The (0 1 0) surface of K2CdSbS4H in P-1 (terminated by K over K and S) was studied in r²SCAN+rVV10, where its direction-averaged surface stress (tensile positive) equals 0.1 N/m.

Within r²SCAN, Mo3W5Ta in P-1 is found to have a partial DOS of Ta 5d states at EF per eV and Ta atom of 0.30, a partial DOS of W 5d states at EF per eV and W atom of 0.31 and a partial DOS of Mo 4d states at EF per eV and Mo atom of 0.32.

Within r²SCAN, In2MgBa in R-3m (remark: metallic, and in good metals electrons carry most of the heat) is found to have a bulk modulus divided by modulus of rigidity of 1.55, a longitudinal wave speed cL of 3.50 km s⁻¹, a S-wave velocity VS of 2.06 km s⁻¹, an average sound velocity of 2.29 km s⁻¹, a Debye temperature of 213 K and a minimum phonon thermal conductivity of 0.41 W m⁻¹ K⁻¹.

Within r²SCAN, amorphous Cu75Zr25 (remark: a learned potential made the glass; some cells are partly ordered) is found to have a density ρ of 8.11 g/cm³.